First-principles data

crystal & symmetry & theory & remark & result \\
\hline
FrNb$_{3}$O$_{6}$ & R$\bar{3}$ & r2SCAN+rVV10 & - & total spin moment per formula unit 0.00 μB \\
Fe$_{2}$AgSe$_{2}$ & I4/mmm & revTPSS & another spin order may be lower & magnetic moment 4.46 μB per formula unit \\
CaIn2Se4 & Fd-3m & r2SCAN+rVV10 & - & total spin moment 0.00 μB per formula unit \\
LaCo & P6$_{3}$/mmc & HSE06 & doubtful; other calculations of this phase find no net moment & magnetic moment 0.54 μB/formula unit \\
Y$_{2}$FeNi & Amm2 & r²SCAN & - & magnetic moment per formula unit 0.00 μB \\
BaPbSn$_{2}$O$_{6}$ & R3 & r2SCAN+rVV10 & - & net moment per formula unit 0.00 μB \\
BaCuFeSe3 & Ama2 & r²SCAN & - & magnetic moment per formula unit 0.00 μB \\
MnPtCu2 & I4/mmm & PBEsol & - & magnetic moment 4.08 μB per formula unit \\
GeV$_{2}$O$_{7}$ & C2/c & r2SCAN+U & - & magnetic moment per formula unit 0.00 μB \\
AgNb$_{4}$S$_{8}$ & R3m & r2SCAN+rVV10 & the magnetic order is undecided & total spin moment 1.87 μB/formula unit \\
copper iron diselenide & P$\bar{4}$2m & optB88-vdW & in its own antiferromagnetic order & magnetic moment per formula unit 0.00 μB \\
CoNi3Ag2 & P3m1 & N12 & another spin order may be lower & net magnetic moment 3.13 μB per formula unit \\
CsCuMnF$_{5}$ & Imma & r2SCAN+U & - & net moment 4.0 μB per formula unit \\
ferrous titanate & Pna2$_{1}$ & r2SCAN+U & - & net moment 0.00 μB per formula unit \\
Pd$_{5}$Te$_{3}$ & P2 & r2SCAN+rVV10 & - & magnetic moment 0.00 μB/formula unit \\
NaLaCu$_{2}$P$_{2}$ & P6$_{3}$/mmc & r²SCAN & - & total spin moment 0.00 μB per formula unit \\
KLiZnCl$_{4}$ & I222 & r2SCANh & - & net magnetic moment per formula unit 0.00 μB \\
Ta$_{3}$Co$_{7}$NiAl & P3m1 & PBEsol & another spin order may be lower & net magnetic moment 2.11 μB per formula unit \\
caesium dichlorobromide & R$\bar{3}$m & r2SCAN+rVV10 & - & total spin moment per formula unit 0.00 μB \\
Cs$_{4}$CaNi$_{3}$F$_{12}$ & R$\bar{3}$m & r2SCAN+U & the magnetic order is undecided & total spin moment 6.0 μB/formula unit \\
Hf$_{3}$Fe$_{2}$Co$_{7}$ & R$\bar{3}$m & r²SCAN & - & net magnetic moment 13.13 μB/formula unit \\
GeO2 & I4/m & HSE06 & - & magnetic moment 0.00 μB per formula unit \\
Cr$_{5}$Ge & I4/mmm & r²SCAN & - & magnetic moment 2.00 μB/formula unit \\
Fe$_{4}$Co & I4/m & r²SCAN & - & total spin moment per formula unit 12.44 μB \\